Tl₄CdSb₄Se (space group #160) | SevenNet-l3i5 (machine-learned potential) | lowest q = 0 optical phonon frequency ν_opt (minus sign if imaginary) 15.04 cm⁻¹
ordered CsCd₀.₅Hg₀.₅Sb (space group #187) | PET-MAD-S 1.6 (machine-learned potential) | lowest q = 0 optical phonon frequency ν_opt (minus sign if imaginary) 29.27 cm⁻¹
R-Nb₂O₅ (space group #12), under +5.4% shear between [010] and [001] | r2SCAN | lowest q = 0 optical phonon frequency ν_opt (minus sign if imaginary) 124.9 cm⁻¹ | direction-averaged optical dielectric constant 4.717 | direction-averaged n(0) 2.172 [experiment: unstrained Nb2O5 (B, C2/c): refractive index = 2.64 (at 632.8 nm)]
GeS2 (space group I-42d), +3% biaxial strain in the (001) plane | HSE06 | lowest q = 0 optical phonon frequency ν_opt (minus sign if imaginary) 95.22 cm⁻¹
Ag3AuTeSe (space group R3), +0.8% biaxial strain in the (0001) plane | HSE06 | lowest q = 0 optical phonon frequency ν_opt (minus sign if imaginary) 41.16 cm⁻¹
BiLuRb₂S₄ (space group #10), 4 GPa | PBEsol | lowest q = 0 optical phonon frequency ν_opt (minus sign if imaginary) 54.88 cm⁻¹
α-AgGaO2 (space group R-3m), -1% uniaxial strain along [0001] | r2SCAN | lowest q = 0 optical phonon frequency ν_opt (minus sign if imaginary) 84.40 cm⁻¹ | κ_l,avg (300 K) 26.24 W m-1 K-1 | basal-plane (⊥ c) lattice thermal conductivity at T = 300 K 22.90 W m-1 K-1 | c-axis lattice thermal conductivity at 300 K 32.91 W m-1 K-1 | average κ_L at 300 K (isotopically pure) 26.63 W m-1 K-1
Ga₂CuAsS₂ (space group #119) | LDA | lowest q = 0 optical phonon frequency ν_opt (minus sign if imaginary) 67.70 cm⁻¹
ordered Hg₀.₂Zn₀.₈S₀.₈Te₀.₂ (space group #160) | PET-MAD-S 1.6+D3(BJ) (machine-learned potential) | lowest q = 0 optical phonon frequency ν_opt (minus sign if imaginary) 25.64 cm⁻¹ | κ_l,avg (300 K) 2.344 W m-1 K-1 | basal-plane (⊥ c) lattice thermal conductivity at T = 300 K 3.188 W m-1 K-1 | c-axis lattice thermal conductivity at 300 K 0.654 W m-1 K-1 | average κ_L at 300 K (isotopically pure) 2.423 W m-1 K-1
ordered In₀.₄Ga₀.₆P₀.₄As₀.₆ (space group #44), (001)-plane biaxial strain: +1% | PET-MAD-S 1.6 (machine-learned potential) | lowest q = 0 optical phonon frequency ν_opt (minus sign if imaginary) 51.79 cm⁻¹
NbK₃O₄ (space group #44), fixed Tl₃NbO₄ cell | PBEsol | lowest q = 0 optical phonon frequency ν_opt (minus sign if imaginary) -109.0 cm⁻¹ | direction-averaged optical dielectric constant 2.664 | direction-averaged n(0) 1.632
Ga₂InBSb₃P (space group #8), (010)-plane biaxial strain: +2% | SOGGA | lowest q = 0 optical phonon frequency ν_opt (minus sign if imaginary) 33.71 cm⁻¹
B₄P₂AsSb (space group #25) | PET-OMAD-S (machine-learned potential) | lowest q = 0 optical phonon frequency ν_opt (minus sign if imaginary) 122.7 cm⁻¹ | κ_l,avg (300 K) 154.1 W m-1 K-1 | average κ_L at 300 K (isotopically pure) 176.8 W m-1 K-1
Au2AgGa (space group I4/mmm), on the lattice of Pt2AgGa | PET-OMat-S (machine-learned potential) | lowest q = 0 optical phonon frequency ν_opt (minus sign if imaginary) 83.70 cm⁻¹
HgLiRbF₆ (space group #149) | HSEsol | lowest q = 0 optical phonon frequency ν_opt (minus sign if imaginary) -788.0 cm⁻¹
Ag₂PdLiZr₈ (space group #139), under +3% shear between [100] and [001] | PBEsol | lowest q = 0 optical phonon frequency ν_opt (minus sign if imaginary) 43.74 cm⁻¹